* Pnnm CuSe2(101) grown on Fd-3m Ge(100): r²SCAN+rVV10 shortest distance across the interface 2.42 Å, interfacial dipole 0.97 eV
* Pnnm CuSe2(001) on Pmn21 Ag3PS4(110): r²SCAN+rVV10 shortest distance across the interface 2.28 Å, interfacial dipole -0.32 eV
* Pm-3m NiAl(110) grown on Cmc21 Si2N2O(110): r²SCAN+rVV10 shortest distance across the interface 1.86 Å, interfacial dipole -0.336 eV
* I41/a SrMoO4(001) grown on P-4m2 Si3Ge(110) [diamond structure (100)]: r²SCAN+rVV10 shortest distance across the interface 1.71 Å, interfacial dipole -1.43 eV
* Pm-3m NiAl(110) grown on I4/mmm Bi2O2Te(103): r²SCAN+rVV10 shortest distance across the interface 1.85 Å
* P63/mmc Tc(0001) on C2/m GaTe(20-1): r²SCAN+rVV10 shortest distance across the interface 2.59 Å, interfacial dipole 0.72 eV
* Pm-3m TaIr3(111) grown on R3m MoS2(0001): r²SCAN+rVV10 shortest distance across the interface 2.34 Å, interfacial dipole 0.62 eV
* Pm-3m CsCl(110) grown on Pn-3m Cu2O(110): r²SCAN+rVV10 shortest distance across the interface 2.15 Å
* I41md TaAs(101) on R-3 CaSnF6(01-12): r²SCAN+rVV10 shortest distance across the interface 2.15 Å, interfacial dipole 0.05 eV
* I-42d CdSnP2(100) grown on I-42d MgSiAs2(001): r²SCAN+rVV10 minimum film–substrate interatomic distance 2.21 Å
* Fm-3m CoSi2(110) grown on P63mc CuI(11-20): r²SCAN+rVV10 shortest distance across the interface 2.40 Å, interfacial dipole 0.301 eV
* Fm-3m Cu(100) grown on R-3m Ba2NF(10-14): r²SCAN+rVV10 shortest distance across the interface 1.83 Å, interfacial dipole 2.78 eV